Simulation summary

r2SCAN with HSE06 band edges gives a N vacancy (V_N) in CaFNSr in R3m (in the growth that favours it most) (remark: further charges may be stable) a ΔEf(q = +3) with the Fermi energy at the VBM of -2.40 eV, a ΔEf(q = +2) with the Fermi energy at the VBM of -2.05 eV, a ΔEf(q = +1) with the Fermi energy at the VBM of -0.52 eV and a ΔEf(q = 0) with the Fermi energy at the VBM of 2.32 eV. r2SCAN+rVV10 with HSE06 band edges gives Ni at the Mo position (Ni_Mo) in MoSeS (molybdenum sulfide selenide) in P-3m1 (in the growth that favours it most) (remark: further charges may be stable) a ΔEf(q = +2) with the Fermi energy at the VBM of 3.25 eV, a ΔEf(q = +1) with the Fermi energy at the VBM of 2.69 eV, a ΔEf(q = 0) with the Fermi energy at the VBM of 2.75 eV, a ΔEf(q = -1) with the Fermi energy at the VBM of 3.30 eV, a ΔEf(q = -2) with the Fermi energy at the VBM of 4.33 eV and a ΔEf(q = -3) with the Fermi energy at the VBM of 5.92 eV. r2SCAN with HSE06 band edges gives a Mg vacancy (V_Mg) in ordered MgSn₀.₅Si₀.₅P₂ in I-4 (site 2c at 0 0.5 0.25, in the growth that favours it most) (remark: further charges may be stable) a ΔEf(q = +4) with the Fermi energy at the VBM of 1.15 eV, a ΔEf(q = +3) with the Fermi energy at the VBM of 1.16 eV, a ΔEf(q = +2) with the Fermi energy at the VBM of 1.25 eV, a ΔEf(q = +1) with the Fermi energy at the VBM of 2.32 eV, a ΔEf(q = 0) with the Fermi energy at the VBM of 2.92 eV and a ΔEf(q = -1) with the Fermi energy at the VBM of 3.70 eV. r2SCAN+rVV10 with HSE06 band edges predicts that Cd vacancy in BeCdSn2As4 in I-4 (in the growth that favours it most) (remark: further charges may be stable) has a ΔEf(q = +1) with the Fermi energy at the VBM of 1.81 eV, a ΔEf(q = 0) with the Fermi energy at the VBM of 2.00 eV, a ΔEf(q = -1) with the Fermi energy at the VBM of 2.29 eV and a ΔEf(q = -2) with the Fermi energy at the VBM of 2.46 eV. r2SCAN with HSE06 band edges predicts that La on Li's site in ferroelectric LiNbO3 in R3c (in the growth that favours it most) (remark: further charges may be stable) has a ΔEf(q = +3) with the Fermi energy at the VBM of -6.56 eV and a ΔEf(q = +2) with the Fermi energy at the VBM of -5.82 eV. r2SCAN with HSE06 band edges predicts that Mg at the Tm position (Mg_Tm) in O₁₂P₄RbTm in P2₁/c (in the growth that favours it most) (remark: further charges may be stable) has a ΔEf(q = +1) with the Fermi energy at the VBM of 2.66 eV, a ΔEf(q = 0) with the Fermi energy at the VBM of 1.94 eV and a ΔEf(q = -1) with the Fermi energy at the VBM of 4.00 eV. r2SCAN with HSE06 band edges gives Zn on Se's site in ZnBe2Se3 in Cc (site 4a at 0.1 0.42 0.37, in the growth that favours it most) (remark: further charges may be stable) a ΔEf(q = +2) with the Fermi energy at the VBM of 0.45 eV, a ΔEf(q = +1) with the Fermi energy at the VBM of 1.77 eV, a ΔEf(q = 0) with the Fermi energy at the VBM of 3.67 eV, a ΔEf(q = -1) with the Fermi energy at the VBM of 6.11 eV, a ΔEf(q = -2) with the Fermi energy at the VBM of 9.50 eV and a ΔEf(q = -3) with the Fermi energy at the VBM of 13.65 eV. r2SCAN with HSE06 band edges gives Sn at the Ga position (Sn_Ga) in β-gallium oxide in C2/m (site 4i at 0.34 0 0.19, in the growth that favours it most) a ΔEf(q = +1) with the Fermi energy at the VBM of -2.84 eV and a ΔEf(q = 0) with the Fermi energy at the VBM of 1.30 eV.